Q: What does r²SCAN give for lutetium pyrosilicate (P43212, No. 96)?
A: The avg. on-site spring constant k of Lu is 263 N/m, the avg. on-site spring constant k of Si is 712 N/m and the avg. on-site spring constant k of O is 308 N/m.

Task: estimate the the study of a defect (r2SCAN+rVV10, against HSE06's band edges) result for a phosphorus-on-selenium substitution (P_Se) in MoSe8W3 (P-6m2, No. 187).
Answer: formation energy of the defect with the Fermi level at mid-gap, under growth conditions that favour it 0.60 eV